First-principles data

Crystal; Symmetry; System; Functional; Remark; Result
cubic SrAuP; P2_13; Y incorporated on the Sr sublattice (Y_Sr), 1/8 substitution; BEEF-vdW; -; computed ε(lowest unoccupied) − ε(highest occupied) 0.000 eV
M-YTaO4; C2/c; Pd incorporated on the Y sublattice (Pd_Y), 1/4 substitution; DFT-PBEsol; -; computed ε(lowest unoccupied) − ε(highest occupied) 0.534 eV
orthorhombic CsYZnTe3; Cmcm; Ni incorporated on the Zn sublattice (Ni_Zn), 1/6 substitution; DFT-HSE06; -; "computed ε(lowest unoccupied) − ε(highest occupied) 1.296 eV; net spin magnetic moment per cell 2 μ_B; maximum site-projected spin moment 1.480 μ_B"
stannite Cu2ZnGeSe4; -; -; r²SCANh; -; computed ε(lowest unoccupied) − ε(highest occupied) 0.777 eV
PbSnS2; C2/m; neutral Pb-on-S antisite (site 4 of 4), 48-atom cell; DFT-HSE06; doubtful: the cells may differ in a second way, such as a distortion that only some of them made, so their differences needn't come from the stated change; computed ε(lowest unoccupied) − ε(highest occupied) 0.000 eV
monoclinic AgHgPS4; Pc; Sb incorporated on the S sublattice (Sb_S) (site 1 of 4), 1/16 substitution; SCAN0; -; "computed ε(lowest unoccupied) − ε(highest occupied) 1.890 eV; net spin magnetic moment per cell 1 μ_B; maximum site-projected spin moment 0.477 μ_B"
orthorhombic Bi4Se3O4; Amm2; Sn incorporated on the Bi sublattice (Sn_Bi) (site 1 of 3), dopant: Sn, 12.5%; DFT (LDA); -; computed ε(lowest unoccupied) − ε(highest occupied) 0.000 eV
Ta3VN4; P-6m2; -; DFT-HSE06; -; computed ε(lowest unoccupied) − ε(highest occupied) 0.000 eV
wurtsalt ZnZrN2; -; Si incorporated on the N sublattice (Si_N) (6-fold site), 1/18 substitution; GW (G0W0 from HSE06); -; computed ε(lowest unoccupied) − ε(highest occupied) 0.936 eV
Sb6S2Te7; P-1; -; rVV10; -; computed ε(lowest unoccupied) − ε(highest occupied) 0.028 eV
rhombohedral CaNiO3; R-3c; -; vdW-DF3-opt1; -; computed ε(lowest unoccupied) − ε(highest occupied) 0.000 eV
tetragonal In2Ga2PAs3; P-4m2; Pb incorporated on the Ga sublattice (Pb_Ga), 1/8 substitution; DFT-r2SCAN; -; computed ε(lowest unoccupied) − ε(highest occupied) 0.000 eV
cubic Lu4PtCd; F-43m; neutral vacant Pt site (Va_Pt), simulation box of 24 atoms; DFT-r2SCAN; -; computed ε(lowest unoccupied) − ε(highest occupied) 0.000 eV
rhombohedral RbBrCl2; R-3m; neutral vacant Cl site (Va_Cl), simulation box of 48 atoms; WC; -; computed ε(lowest unoccupied) − ε(highest occupied) 0.825 eV
monoclinic YInGa4N6; Cm; C incorporated on the N sublattice (C_N) (site 3 of 4), dopant: C, 16.7%; DFT-r2SCAN; -; computed ε(lowest unoccupied) − ε(highest occupied) 0.000 eV
monoclinic GaAl4PSb4; Cm; neutral Al-on-Sb antisite defect (Al_Sb) (next to 3 Al and 1 Ga), simulation box of 30 atoms; DFT-HSE06; doubtful: the moment doesn't fit the electron count, so bands are partly filled on this k-mesh; "computed ε(lowest unoccupied) − ε(highest occupied) 0.000 eV; net spin magnetic moment per cell 0.750 μ_B; maximum site-projected spin moment 0.054 μ_B"
trigonal Ga5AlP3As3; P3m1; neutral vacant As site (Va_As) (site 2 of 3), simulation box of 36 atoms; EV93; -; computed ε(lowest unoccupied) − ε(highest occupied) 0.000 eV
monoclinic B7P4AsSb2; Cm; neutral vacant Sb site (Va_Sb) (site 1 of 2), simulation box of 28 atoms; r²SCAN+D3(BJ); -; computed ε(lowest unoccupied) − ε(highest occupied) 0.067 eV